{"formula": "Ga5Co", "sg": "I4/mcm", "xc": "r²SCAN", "Co 3d partial density of states at the Fermi level per eV per Co atom": 0.36, "Ga 4s partial density of states at the Fermi level per eV per Ga atom": 0.060, "Ga 4p partial density of states at the Fermi level per eV per Ga atom": 0.19}
{"formula": "Ga3B3As4Sb2", "sg": "P3m1", "xc": "r²SCAN", "cell parameter a [Å]": 3.809, "c [Å]": 18.85, "D_calc [g/cm³]": 5.503, "mean distance to the closest neighbouring atom [Å]": 2.252}
{"formula": "Ge2ON2", "sg": "Cmc2_1", "xc": "r²SCAN", "G [GPa]": 66, "Young modulus [GPa]": 157}
{"formula": "HfIn2Se3", "sg": "P2_1/m", "case": "freestanding sheet, 1-layer-thick film", "xc": "HISS+SOC", "calculated band gap [eV]": 1.17}
{"formula": "Rh2Ni2Co5", "sg": "P-1", "xc": "r²SCAN", "Ni magnetic moment [μ_B]": 0.82, "Rh magnetic moment [μ_B]": 0.81}
{"formula": "delafossite ScAgO2", "sg": "R-3m", "xc": "r2SCANh", "ε_s": 11.5}
{"formula": "PtPd2LaGe", "sg": "I4mm", "xc": "r²SCAN", "stiffness coefficient c11 [GPa]": 173, "stiffness coefficient c12 [GPa]": 102, "stiffness coefficient c13 [GPa]": 110, "stiffness coefficient c33 [GPa]": 195, "stiffness coefficient c44 [GPa]": 45.6, "stiffness coefficient c66 [GPa]": 51.6}
{"formula": "P63/mmc Sr(0001) on P42/m La2Pd2O5(110)", "xc": "r2SCAN+rVV10 with HSE06 band edges", "remark": "this method failed a lab check: a barrier's change between two metals on one substrate", "E_c − E_F at the interface [eV]": 1.29, "E_F − E_v at the interface [eV]": 1.57}
{"formula": "In2Se", "sg": "P63/mmc", "case": "at 4 GPa", "experimental value": "In2Se (phase not stated) at ambient pressure: density = 6.17 g/cm³", "xc": "r²SCAN", "D_calc [g/cm³]": 6.764, "mean distance to the closest neighbouring atom [Å]": 2.899, "minimum nearest-neighbour distance for In [Å]": 2.899}
{"formula": "Mn2AgLaBa3O9", "sg": "P321", "xc": "r²SCAN", "magnetic moment [μB per atom]": 0.00}
{"formula": "MnTa2O6", "sg": "P42/mnm", "xc": "r2SCAN+U", "G [GPa]": 89, "Young modulus [GPa]": 231}
{"formula": "diamond-cubic Ge", "case": "bismuth–hydrogen complex (Bi_{Ge}–H_{i})", "xc": "HSE", "net spin magnetic moment m_s at defect charge 0 [μ_B]": 0}